{"formula": "ZrFe4P2", "sg": "P42/mnm", "case": "Mn at infinite dilution", "xc": "DFT-r2SCAN", "remark": "it replaces Fe; with a chemical potential of -0.03 eV for the replaced atom", "ΔH_sol (elemental solute reference) [eV]": 0.09}
{"formula": "Ti3ZnN", "sg": "Pm-3m", "case": "Al at infinite dilution", "xc": "DFT-r2SCAN", "remark": "it replaces Zn; with a chemical potential of -0.54 eV for the replaced atom", "ΔH_sol (elemental solute reference) [eV]": -0.89}
{"formula": "NbNiP", "sg": "Pnma", "case": "Cu at infinite dilution", "xc": "DFT-r2SCAN", "remark": "it replaces Ni; with a chemical potential of -0.52 eV for the replaced atom", "ΔH_sol (elemental solute reference) [eV]": 0.63}
{"formula": "MoGe2", "sg": "Pnma", "case": "dilute S solute", "xc": "DFT-r2SCAN", "remark": "it replaces Ge; with a chemical potential of -0.14 eV for the replaced atom", "ΔH_sol (elemental solute reference) [eV]": 0.39}